Calculated properties

r2SCAN meta-GGA gives rhombohedral AgTiS₂ [No. 166] a V_zz(Ag) of -16.7 ×10²¹ V/m², an EFG asymmetry (Ag) of 0.00, a V_zz(Ti) of -3.06 ×10²¹ V/m², an EFG asymmetry (Ti) of 0.00, a magnitude of the Ti quadrupole coupling constant of 18.3 MHz and a max. NQR freq. (Ti) of 3.92 MHz. evGW0@PBEsol predicts that orthorhombic LaYO3 [Pnma] has a calculated min. direct gap of 8.042 eV. r2SCAN meta-GGA gives a random alloy of Co₂Mn₀.₅Ta₀.₅Al [No. 225] an atomic volume of 12.2 A^3/atom. r2SCAN+DMFT at 600 K with J = 0.91 eV and a fixed double counting predicts that W2MnB2 [P4/mbm] (j: 0.91, double counting: fixed, bands: r2scan, kelvin: 600) has a magnetic-ion contribution to the states at the poorer edge of the DMFT gap (0 if there is no gap or a wide band sets it) of 0.00 %. r2SCAN+U predicts that the (10-12) surface of BaMgNiF6 [P-31c] (ending in 4 F over MgNi, from the bulk band edges) has a surface EA of 2.08 eV. SCAN+rVV10 predicts that hexagonal ordered SrAg₃Al₀.₅Ga₁.₅ [No. 187] has a formation energy per atom of -0.28 eV per atom. r2SCAN meta-GGA gives cubic Fe₃Ni₂N [No. 213] a net magnetization of 1.57 μB/atom. r2SCAN meta-GGA gives cubic SrCa₃Pd [No. 221] a volume-specific absorption cross-section σ_abs/V of a small sphere in H₂O (400–700 nm) of 59 μm²/μm³ and a volume-specific absorption cross-section σ_abs/V of a small sphere in H₂O (700–1350 nm) of 6.7 μm²/μm³. Experimentally, the interface of Si with Ga2O3 (amorphous) has a valence band offset of 3.5 eV (Si's edge is the higher, amorphous Ga2O3, by PLD, XPS Kraut method) and a conduction band offset of 0.2 eV (Ga2O3's edge is the higher, amorphous Ga2O3, by PLD, XPS Kraut method). r2SCAN+rVV10 with dielectric-dependent hybrid r2SCAN band edges predicts that Ga₂O₃ (100) [C2/m] deposited on Si (100) [Fd3̄m] (remark: this method missed its lab check) has a ΔE_v (Ga₂O₃ relative to Si) of -4.01 eV and a ΔE_c (Ga₂O₃ relative to Si) of 0.36 eV. r2SCAN meta-GGA gives the (110) face of orthorhombic NaAg₃O₂ [No. 72] a specific surface energy of 0.62 J m-2. r2SCAN meta-GGA predicts that a dilute Zr solute in L12 FeNi₃ [No. 221] (remark: it replaces Fe; with a chemical potential of -0.51 eV for the replaced atom) has an enthalpy of solution from the pure element of -0.77 eV. r2SCAN+rVV10 gives the TeO₂ (100) (paratellurite structure)/CuAu (101) interface (remark: this method failed a lab check: a work of adhesion's change between two substrates) an interface separation energy of 0.390 J m-2, a W_ad (capped at 2γ_metal) of 0.389 J m-2 and a contact angle of 136 deg.